formula	symmetry	theory	cell volume V (18 atoms) [Å³]
Ge2Sb2Se2Te3	Cm, no. 8	r2SCAN meta-GGA	548.4